DFT results

| Compound | Symmetry | Functional | Poisson's ratio (Voigt–Reuss–Hill average) | v_L (polycrystal) [km s⁻¹] | Transverse wave speed c_T in a polycrystalline solid [km s⁻¹] | θ_D^el [K] |
|---|---|---|---|---|---|---|
| Pt6AgSb | #225 | HSE | 0.390 | 4.005 | 1.699 | 227.3 |